DFT results

When SrGaSiH (P3m1, no. 156) (+1% biaxial strain parallel to (0001)) is calculated with PBE0@PBE, the calculated band gap is 1.33 eV.
We ran LDA on a sheet of 2H-WS2 (P63/mmc) (1 layer) and found that its cleavage energy is 0.30 J/m2.